DFT results

triclinic Na2Ni2TiO5 (space group P-1) / r2SCAN+U / calculated band gap Eg: 2.6 eV
hexagonal lithium phosphide (space group P63/mmc), +0.5% biaxial strain in the (11-20) plane / GW (G0W0@PBE) / calculated band gap Eg: 1.5 eV
cubic boron arsenide, +1.5% biaxial strain in the (001) plane / GW (G0W0@PBE) / calculated band gap Eg: 1.4 eV; vs observed: unstrained BAs (F-43m): band gap 1.8 eV (approximate value)
3C-SiC (space group F-43m), -3% uniaxial strain along [001], other dimensions held / PBEsol / calculated band gap Eg: 0.9 eV; vs observed: unstrained SiC (3C, F-43m): band gap 2.36 eV (298 K)